DFT results

Compound & Symmetry & Theory & Absorption threshold for vertical transitions at α = 1 μm⁻¹ [eV] & Calculated absorption onset energy minus bandgap [eV] & Absorption threshold for vertical transitions at α = 10 μm⁻¹ [eV] & α$_{dir}$(589 nm) [per μm] & Theoretical maximum power conversion efficiency of a 0.5 μm thick solar cell from direct absorption [%] \\
\hline
AlCdLa$_{3}$S$_{7}$ & P6$_{3}$ & r2SCAN shifted to the HSE06 gap & 3.63 & 0.29 & 3.90 & 0.00 & 1.0 \\
ClH$_{2}$Li & Amm2 & r2SCAN+rVV10 shifted to the HSE06 gap & 7.86 & 0.07 & 8.11 & 0.00 & 0.0 \\
K$_{2}$MnNaO$_{4}$ & Fddd & r2SCAN+U shifted to the HSE06 gap & 3.87 & 0.02 & 3.91 & 0.00 & 0.1 \\
Al$_{2}$Li$_{3}$O$_{6}$Rh & C2/m & r2SCAN shifted to the HSE06 gap & 4.65 & 0.21 & 4.85 & 0.00 & 0.0 \\
CsAg2SbCl6 & R3 & r2SCAN+rVV10 shifted to the HSE06 gap & 4.03 & 0.12 & 4.25 & 0.00 & 0.0 \\
C$_{7}$H$_{13}$NO$_{2}$ & P$\bar{1}$ & r2SCAN+rVV10 shifted to the HSE06 gap & 6.89 & 0.23 & 7.70 & 0.00 & 0.0 \\
CaO$_{8}$Se$_{2}$U & P$\bar{1}$ & r2SCAN shifted to the HSE06 gap & 3.83 & 0.13 & 4.45 & 0.00 & 0.3 \\
C$_{17}$H$_{15}$FO$_{3}$S & P$\bar{1}$ & r2SCAN+rVV10 shifted to the HSE06 gap & 4.10 & 0.02 & 4.16 & 0.00 & 0.0 \\